Computed values

Formula, Space group, Theory, Result
V2Fe2Co, "Cmc21, #36", r²SCAN, Fe–Fe nearest-neighbor distance 2.37 angstrom; minimum vanadium–cobalt bond distance d_min 2.43 angstrom; minimum vanadium–iron bond distance d_min 2.43 angstrom
Cs3LiCe2Se6, "C2/m, #12", r2SCAN+rVV10, minimum cerium–selenium bond distance d_min 2.86 angstrom; minimum lithium–selenium bond distance d_min 2.94 angstrom; minimum cesium–selenium bond distance d_min 3.55 angstrom